DFT results

r2SCAN gives RhNiLaSi2 (P4/nmm, tetragonal) a CIE L* of 74, an a* of -4, a yellowness (b*) of -1 and a C* (CIELAB color) of 4.
r2SCAN gives CuPtHf2 (P21/m, monoclinic) a CIE L* of 77, an a* of 0.00, a yellowness (b*) of 11 and a C* (CIELAB color) of 11.
r2SCAN predicts that Sc2C (P63/mmc, hexagonal) has a CIE L* of 70, an a* of -3, a yellowness (b*) of 1 and a C* (CIELAB color) of 3.
r2SCAN gives ScMgCu10 (Pmmm) a CIE L* of 84, an a* of 1, a yellowness (b*) of 4 and a C* (CIELAB color) of 4.
r2SCAN predicts that Au3AgMg2 (P4/mmm, tetragonal) has a CIE L* of 94, an a* of 0.00, a yellowness (b*) of 3 and a C* (CIELAB color) of 3.
r2SCAN gives ZnRh5Sc4 (P4/mmm, tetragonal) a CIE L* of 73, an a* of 4, a yellowness (b*) of 13 and a C* (CIELAB color) of 14.
r2SCAN gives Y5NiIr4 (P4/mmm) a CIE L* of 75, an a* of 7, a yellowness (b*) of 18 and a C* (CIELAB color) of 20.
r2SCAN gives Pd11Zr9 (I4/m, tetragonal) a CIE L* of 73, an a* of 4, a yellowness (b*) of 5 and a C* (CIELAB color) of 7.
r2SCAN predicts that CaAu2Ga2 (I4/mmm) has a CIE L* of 89, an a* of -2, a yellowness (b*) of 8 and a C* (CIELAB color) of 8.
r2SCAN predicts that Sc4RhPd2 (Cmmm) has a CIE L* of 75, an a* of 3, a yellowness (b*) of 17 and a C* (CIELAB color) of 17.
r2SCAN gives RhP3 (Im-3, cubic) a CIE L* of 72, an a* of 0.00, a yellowness (b*) of -4 and a C* (CIELAB color) of 4.
r2SCAN gives SnIrV6 (Pm-3, cubic) a CIE L* of 84, an a* of -2, a yellowness (b*) of 2 and a C* (CIELAB color) of 3.
r2SCAN predicts that ThGe2 (Cmcm) has a CIE L* of 77, an a* of 0.00, a yellowness (b*) of 1 and a C* (CIELAB color) of 1.
r2SCAN gives Zn3Co (P63/mmc, hexagonal) a CIE L* of 80, an a* of 2, a yellowness (b*) of 9 and a C* (CIELAB color) of 9.
r2SCAN gives Rh7La4As6 (Im-3m, cubic) a CIE L* of 73, an a* of 4, a yellowness (b*) of 9 and a C* (CIELAB color) of 9.
r2SCAN predicts that InZnPt2 (P4/mmm, tetragonal) has a CIE L* of 72, an a* of 6, a yellowness (b*) of -3 and a C* (CIELAB color) of 6.
r2SCAN gives IrNi2Nb (Cmcm, orthorhombic) a CIE L* of 83, an a* of 1, a yellowness (b*) of -1 and a C* (CIELAB color) of 2.
r2SCAN gives ZrIrSn (F-43m) a CIE L* of 72, an a* of -5, a yellowness (b*) of -9 and a C* (CIELAB color) of 11.
r2SCAN predicts that ZrHf2Sb (Cmcm, orthorhombic) has a CIE L* of 78, an a* of 2, a yellowness (b*) of 5 and a C* (CIELAB color) of 5.
r2SCAN gives InZn3La (Cmme, orthorhombic) a CIE L* of 79, an a* of -1, a yellowness (b*) of 2 and a C* (CIELAB color) of 3.
r2SCAN gives WNbTa2 (Fm-3m, cubic) a CIE L* of 75, an a* of 2, a yellowness (b*) of -1 and a C* (CIELAB color) of 3.
r2SCAN gives CuNi4Y (P-6m2, hexagonal) a CIE L* of 83, an a* of 0.00, a yellowness (b*) of 5 and a C* (CIELAB color) of 5.
r2SCAN predicts that Al2Zn5Ca (Immm, orthorhombic) has a CIE L* of 82, an a* of -2, a yellowness (b*) of -4 and a C* (CIELAB color) of 5.
r2SCAN gives AuZnIn2 (Amm2) a CIE L* of 93, an a* of -1, a yellowness (b*) of 1 and a C* (CIELAB color) of 2.